{"formula": "orthorhombic YF3 (101) covered by cubic Yb (111)", "xc": "r2SCAN+rVV10", "remark": "this method failed a lab check: work of separation", "ideal work of separation [J/m^2]": 0.728}
{"formula": "tetragonal WSi2 (001) covered by bcc Na (110)", "xc": "r2SCAN+rVV10", "ideal work of separation [J/m^2]": 1.55, "closest atomic contact across the interface [Å]": 2.91, "contact potential difference Φ(Na) − Φ(WSi2) [eV]": -1.69}
{"formula": "trigonal PtSe2 (0001) covered by tetragonal Ti5Te4 (100)", "xc": "r2SCAN+rVV10", "ideal work of separation [J/m^2]": 0.29, "closest atomic contact across the interface [Å]": 2.72, "contact potential difference Φ(Ti5Te4) − Φ(PtSe2) [eV]": -1.19}
{"formula": "BAs (110)–Pb (001) interface", "xc": "r2SCAN+rVV10", "remark": "this method failed its lab check", "ideal work of separation [J/m^2]": 0.86, "effective work of adhesion min(W_sep, 2γ_metal) [J/m^2]": 0.86, "Young contact angle θ_Y [deg]": 32}
{"formula": "4H SiC(11-20) on Pnma SrCaSn(100)", "xc": "r2SCAN+rVV10", "ideal work of separation [J/m^2]": 1.18, "closest atomic contact across the interface [Å]": 2.44, "interface dipole (ID) [eV]": 2.85}
{"formula": "Ia-3 Sc2O3(100) on Fm-3m PbS(100)", "xc": "r2SCAN+rVV10", "ideal work of separation [J/m^2]": 0.81, "closest atomic contact across the interface [Å]": 2.24, "interface dipole (ID) [eV]": -0.08}
{"formula": "Cu(111) on IrSi(010) (MnP structure)", "xc": "r2SCAN+rVV10", "ideal work of separation [J/m^2]": 3.41, "effective work of adhesion min(W_sep, 2γ_metal) [J/m^2]": 3.41, "interfacial distance [Å]": 1.92}
{"formula": "hexagonal Ru (0001) covered by cubic Fe (111)", "xc": "r2SCAN+rVV10", "ideal work of separation [J/m^2]": 4.31, "closest atomic contact across the interface [Å]": 2.31, "contact potential difference Φ(Fe) − Φ(Ru) [eV]": -1.25}
{"formula": "B-terminated ZrB2 (0001)–CoAl (110) interface", "xc": "r2SCAN+rVV10", "ideal work of separation [J/m^2]": 4.74, "effective work of adhesion min(W_sep, 2γ_metal) [J/m^2]": 4.74, "Young contact angle θ_Y [deg]": 39, "interfacial distance [Å]": 1.84}
{"formula": "cubic TaN (100) covered by fcc Ni (100)", "xc": "r2SCAN+rVV10", "ideal work of separation [J/m^2]": 3.37, "closest atomic contact across the interface [Å]": 2.23, "contact potential difference Φ(Ni) − Φ(TaN) [eV]": 1.90}
{"formula": "tetragonal CdZnTe2 (100) [zincblende (110)] covered by α-Pt2Si (112)", "xc": "r2SCAN+rVV10", "remark": "this method failed a lab check: work of separation", "ideal work of separation [J/m^2]": 1.06}
{"formula": "cubic RbBr (100) covered by orthorhombic Ag2BaSnS4 (001)", "xc": "r2SCAN+rVV10", "ideal work of separation [J/m^2]": 0.279, "closest atomic contact across the interface [Å]": 3.23, "interface dipole (ID) [eV]": 0.689}
{"formula": "YB2 (10−11)–Ce (111) interface", "xc": "r2SCAN+rVV10", "ideal work of separation [J/m^2]": 2.63, "effective work of adhesion min(W_sep, 2γ_metal) [J/m^2]": 2.63, "Young contact angle θ_Y [deg]": 34, "interfacial distance [Å]": 2.50}
{"formula": "cubic ZnSe (110) covered by cubic SrTiO3 (110)", "xc": "r2SCAN+rVV10", "ideal work of separation [J/m^2]": 1.07, "closest atomic contact across the interface [Å]": 2.00, "interface dipole (ID) [eV]": -1.70}
{"formula": "orthorhombic OsAs2 (001) covered by cubic NiAl (110)", "xc": "r2SCAN+rVV10", "remark": "this method failed a lab check: work of separation", "ideal work of separation [J/m^2]": 2.80}
{"formula": "triclinic Fe3Al2Si3 (001) covered by tetragonal Ba2ZnN2 (101)", "xc": "r2SCAN+rVV10", "ideal work of separation [J/m^2]": 2.30, "closest atomic contact across the interface [Å]": 1.78, "interface dipole (ID) [eV]": -4.00}
{"formula": "Fm-3m RbBr(100) on P43212 ZnP2(001), fit 2", "xc": "r2SCAN+rVV10", "ideal work of separation [J/m^2]": 0.253, "closest atomic contact across the interface [Å]": 2.53, "interface dipole (ID) [eV]": -1.54}
{"formula": "orthorhombic Ca2SnO4 (111) covered by cubic TaN (100)", "xc": "r2SCAN+rVV10", "remark": "this method failed a lab check: work of separation", "ideal work of separation [J/m^2]": 2.40}
{"formula": "orthorhombic SrSnO3 (001) covered by perovskite GdScO3 (001)", "xc": "r2SCAN+rVV10", "ideal work of separation [J/m^2]": 3.34, "closest atomic contact across the interface [Å]": 2.06, "interface dipole (ID) [eV]": -0.262}
{"formula": "rock-salt ThSe (100) covered by fcc Cu (111)", "xc": "r2SCAN+rVV10", "ideal work of separation [J/m^2]": 1.85, "closest atomic contact across the interface [Å]": 2.69, "contact potential difference Φ(Cu) − Φ(ThSe) [eV]": 2.28}
{"formula": "P63/mmc K3Bi(10-11) on Fm-3m NiO(100)", "xc": "r2SCAN+rVV10", "ideal work of separation [J/m^2]": 0.55, "closest atomic contact across the interface [Å]": 2.66, "interface dipole (ID) [eV]": -1.76}
{"formula": "tetragonal zirconia-structured ZrO2 (101)–Cd (0001) interface", "xc": "r2SCAN+rVV10", "remark": "this method failed a lab check: a work of adhesion's change between two substrates", "ideal work of separation [J/m^2]": 0.53, "effective work of adhesion min(W_sep, 2γ_metal) [J/m^2]": 0.53, "Young contact angle θ_Y [deg]": 82}
{"formula": "V-terminated V3Si (001)–Au (001) interface", "xc": "r2SCAN+rVV10", "ideal work of separation [J/m^2]": 3.64, "effective work of adhesion min(W_sep, 2γ_metal) [J/m^2]": 2.79, "Young contact angle θ_Y [deg]": 0, "interfacial distance [Å]": 1.17}
{"formula": "I4/mmm TiAl3(112) on Fm-3m K2Se(110)", "xc": "r2SCAN+rVV10", "remark": "this method failed a lab check: work of separation", "ideal work of separation [J/m^2]": 0.685}